## BaS3O9 (P21, #4), electrons
r²SCAN + SOC results
remark: The electrons are so heavy that they may hop rather than move in bands, which the calculation assumes
thermopower S with 1e+18 carriers/cm³ at room temperature: -737 μV/K
thermopower S with 1e+19 carriers/cm³ at room temperature: -539 μV/K
thermopower S with 1e+20 carriers/cm³ at room temperature: -340 μV/K
thermopower S with 1e+21 carriers/cm³ at room temperature: -137 μV/K

## WTe2 (R3m, #160), electrons
r²SCAN + SOC results
remark: The undoped crystal's own electrons and holes change the coefficient by 10 μV/K or more up to 10¹⁹ per cm³ at 900 K, and the second set's often at heavier doping and lower temperature too. Those values hang on the gap, and on giving electrons and holes the same relaxation time. r2SCAN usually makes a gap too narrow. HSE06 gives these bands a gap of 0.96 eV
thermopower S with 1e+18 carriers/cm³ at room temperature: -545 μV/K
thermopower S with 1e+19 carriers/cm³ at room temperature: -351 μV/K
thermopower S with 1e+20 carriers/cm³ at room temperature: -181 μV/K
thermopower S with 1e+21 carriers/cm³ at room temperature: -59 μV/K

## Ag2GeTe2Se (Cmc21, #36), holes
r²SCAN + SOC results
remark: The undoped crystal's own electrons and holes change the coefficient by 10 μV/K or more up to 10¹⁸ per cm³ at 300 K, up to 10¹⁹ at 600 K and up to 10²⁰ at 900 K, and the second set's often at heavier doping and lower temperature too. Those values, of which some even have their sign reversed, hang on the gap, and on giving electrons and holes the same relaxation time. r2SCAN usually makes a gap too narrow. HSE06 gives these bands a gap of 0.53 eV
thermopower S with 1e+18 carriers/cm³ at room temperature: 207 μV/K
thermopower S with 1e+19 carriers/cm³ at room temperature: 372 μV/K
thermopower S with 1e+20 carriers/cm³ at room temperature: 190 μV/K
thermopower S with 1e+21 carriers/cm³ at room temperature: 44 μV/K

## tetragonal KSbF6 (P42/mcm, #132), electrons
r²SCAN + SOC results
thermopower S with 1e+18 carriers/cm³ at room temperature: -479 μV/K
thermopower S with 1e+19 carriers/cm³ at room temperature: -284 μV/K
thermopower S with 1e+20 carriers/cm³ at room temperature: -113 μV/K
thermopower S with 1e+21 carriers/cm³ at room temperature: -25 μV/K